Calculated properties

crystal & symmetry & functional & shortest Cu–Sb bond length [Å] & shortest K–Sb bond length [Å] & shortest K–Cu bond length [Å] & shortest Cs–K bond length [Å] \\
\hline
CsCuK$_{4}$Sb$_{2}$ & #166 & r²SCAN+rVV10 & 2.47 & 3.53 & 3.54 & 3.73 \\